## CrSbS3 [Pnma]
r2SCAN+rVV10 results
magnetic transition temperature (MFA): 209 K
Curie-Weiss temperature θCW: 209 K
total magnon bandwidth W_mag: 57 meV

## V2O3F [Imma]
r2SCAN+U results
magnetic transition temperature (MFA): 269 K
Curie-Weiss temperature θCW: 114 K
experiment: V2O3F (rutile, P42/mnm): Curie-Weiss temperature -70 K